First-principles data

compound	space group	theory	volume of the unit cell [Å³]	number of atoms in the cell
GeSi2N4	P21/m	DFT (LDA)	152.7	14